Calculated properties

PET-OMat-S (machine-learned potential) predicts that VNbO₄ (Cmmm, no. 65) has a unit-cell volume of 139.5 Å³ and a number of atoms in the cell of 12.

DFT-PBEsol predicts that HfCoP (Pnma, no. 62) has a unit cell volume (Z = 4) of 158.4 Å³.

DFT-r2SCAN predicts that Cr5Pb (Cmmm) (remark: doubtful: it relaxed to a cell whose proportions differ from the given one's by over 8%) has a unit cell volume of 195.6 Å³, a number of atoms in the cell of 12 and a volume per atom of 16.30 Å³.

DFT-r2SCAN predicts that Ba₃Sc₂H₆O₃ (R3̄c, no. 167) has a unit-cell volume (hexagonal axes) of 1218 Å³, a number of atoms in the cell of 84 and a volume per atom of 14.50 Å³.